First-principles data

[r²SCAN] Sn₅Be₄Zn₈Si₇N₂₄ (space group #1): total magnetic moment = 0.00 μB/formula unit
[GGA-PBEsol] PuSb (space group #225) (remark: other calculations of this phase find no net moment): total magnetic moment = 5.00 μB/formula unit
[r2SCAN+rVV10] HgAu₂C₄N₄ (space group #21): total magnetic moment = 0.00 μB/formula unit
[r2SCAN+rVV10] YCsS₂ (space group #194): total magnetic moment = 0.00 μB/formula unit
[r2SCAN+D3(BJ)-ATM] VScO₂Br₂ (space group #25) (remark: other calculations of this phase find no net moment): total magnetic moment = 2.00 μB/formula unit
[HSE] MnAuS₂ (space group #166) (remark: doubtful: it relaxed to a cell whose proportions differ from the given one's by over 8%): total magnetic moment = 4.0 μB/formula unit
[r2SCAN+rVV10] Ag₃AuTi₂ (space group #99) (remark: another spin order may be lower): total magnetic moment = 1.31 μB/formula unit
[r2SCAN+U+rVV10] Li₂Mn(SO₄)₂·2H₂O (space group #14): total magnetic moment = 0.00 μB/formula unit